DFT results

crystal & symmetry & case & theory & remark & result & experimental value \\
\hline
CuAl2O4 & Fddd & Ge(Cu), substitution level 1/4 & DFT-HSE06 & doubtful: the cells may differ in a second way, such as a distortion that only some of them made, so their differences needn't come from the stated change & density of states N(E) averaged over approximately E_F ± 0.4 eV 0.088 states/eV per atom & - \\
double perovskite LiLa2NbO6 & - & - & HSE06, of the electrons alone, at long wavelengths & - & linear birefringence 0.045; optical index n 2.067 & - \\
ZnO & F-43m & +2.4% uniaxial strain along [001] & QSGW & - & calculated energy band gap 3.8 eV & unstrained ZnO (zinc blende, F-43m): band gap 3.27 eV \\
NdGaO3 & Pnma & - & DFT-r2SCAN & - & formation energy from the elements -2.9 eV atom⁻¹ & - \\
BaCaV2O7 & C2 & - & r²SCANh & - & volume 16 A^3/atom & - \\
BaSrAs2 & P-62m & - & DFT-HSE06 & - & calculated direct gap E_g^dir 1.28 eV; calculated E_g (with SOC) 0.84 eV & - \\
ZrRu2Si & Fm-3m & - & DFT-HSE06 & - & calculated energy band gap 0.9 eV & - \\
CaCoAs2 & P4/nmm & - & DFT-r2SCAN & - & mean net atomic charge of Ca from Bader analysis 1.40 e; mean net atomic charge of Co from Bader analysis 0.06 e; mean net atomic charge of As from Bader analysis -0.73 e & - \\
ErCuS2 & Pnma & Er on Cu's site & DD-RSH-CAM & 4f levels left out & (−2/−1) charge transition level above the VBM 3.03 eV; (−2/−1) charge transition level below the CBM 0.02 eV & - \\
La2PbSnO6 & R-3 & - & DFT (LDA) & - & calculated energy band gap 2.2 eV & - \\
FeRhIrGa & F-43m & - & r²SCAN with spin–orbit coupling & - & magnetic polarization J (spin only) 0.99 T & - \\
Sc3Cu8In & P3m1 & - & DFT-r2SCAN & - & lightness in the CIE L*a*b* color space 80; CIELAB red-green coordinate a* 2; CIE 1976 b* coordinate 3; colour coordinate C* (CIELAB) 4 & - \\